Calculated properties

At the r²SCAN level, Ag1 Cu1 La2 (space group Pmn21) shows an energy above hull (E_hull) of 20 meV per atom, an E_coh per atom of 3.85 eV/atom, a total density of states (TDOS) at E_F of 0.51 per eV per atom, a band value of the electronic specific heat coefficient of 4.84 mJ/(mol K²) and a mass density of 6.95 g/cm3. According to PBEsol+DMFT, S2 Ti1 (space group P42/mnm) (P = 6 GPa) has an electronic specific heat coefficient C_el/T of 0.309 mJ/(mol K²). Experimentally, S2 Ti1 (P-3m1) at ambient pressure has a Sommerfeld coefficient of 0.81 mJ/(mol K²) (powder, low-temperature heat capacity). According to PBEsol+DMFT, In1 O1 Ti3 (space group Cmcm) has an electronic specific heat coefficient C_el/T of 9.705 mJ/(mol K²). According to r²SCAN, In1 Nd1 Ni1 (space group P-62m) has an energy above hull (E_hull) of 4 meV per atom, a total density of states (TDOS) at E_F of 0.95 per eV per atom, a band value of the electronic specific heat coefficient of 6.75 mJ/(mol K²) and a mass density of 8.23 g/cm3. According to r²SCAN, Mg4 N8 Nb1 Ta3 (space group R-3m) has an energy above hull (E_hull) of 99 meV per atom, an E_coh per atom of 5.98 eV/atom, a total density of states (TDOS) at E_F of 0.28 per eV per atom, a band value of the electronic specific heat coefficient of 10.6 mJ/(mol K²), a mass density of 8.44 g/cm3 and a formation enthalpy with spin-orbit coupling of -1.257 eV/atom. At the r2SCAN+rVV10 level, BaPd2Sb2 (space group I4/mmm) shows an energy above hull (E_hull) of 12 meV per atom, an E_coh per atom of 4.20 eV/atom, a total density of states (TDOS) at E_F of 0.39 per eV per atom, a band value of the electronic specific heat coefficient of 4.55 mJ/(mol K²), a mass density of 8.02 g/cm3 and a formation enthalpy with spin-orbit coupling of -0.856 eV/atom. According to r²SCAN, GdY2PtAu2In3 (space group Amm2) has an energy above hull (E_hull) of 0.0 meV per atom, an E_coh per atom of 4.50 eV/atom, a total density of states (TDOS) at E_F of 0.41 per eV per atom, a band value of the electronic specific heat coefficient of 8.73 mJ/(mol K²), a mass density of 10.38 g/cm3 and a formation enthalpy with spin-orbit coupling of -0.964 eV/atom. According to PET-MAD, harmonic, at constant volume, on a structure that the potential relaxed and DFT didn't, Au3 Rh1 Sb2 (space group P21/c) has a lattice specific heat C_v at 298 K (harmonic phonons, ML potential) of 145.2 J/(mol K). At the r²SCAN level, LuNiAl2 (space group Cmcm) shows an energy above hull (E_hull) of 0.0 meV per atom, an E_coh per atom of 4.72 eV/atom, a total density of states (TDOS) at E_F of 0.37 per eV per atom, a band value of the electronic specific heat coefficient of 3.48 mJ/(mol K²) and a mass density of 7.13 g/cm3. According to r²SCAN, Sc12Cu5Bi (space group Immm) has an energy above hull (E_hull) of 39 meV per atom, an E_coh per atom of 4.14 eV/atom, a total density of states (TDOS) at E_F of 0.70 per eV per atom, a band value of the electronic specific heat coefficient of 29.5 mJ/(mol K²), a mass density of 4.72 g/cm3 and a formation enthalpy with spin-orbit coupling of -0.236 eV/atom. According to r²SCAN, Co1 P2 Ta1 (space group Pnma) has an energy above hull (E_hull) of 43 meV per atom, an E_coh per atom of 5.59 eV/atom, a total density of states (TDOS) at E_F of 0.43 per eV per atom, a band value of the electronic specific heat coefficient of 4.04 mJ/(mol K²), a mass density of 9.36 g/cm3 and a formation enthalpy with spin-orbit coupling of -0.720 eV/atom. At the r2SCAN, harmonic, at constant volume level, Cu6Sn4Si6P12S (space group I-43m) shows a harmonic phonon specific heat C_ph at 298 K using the r2SCAN functional of 626 J/(mol K).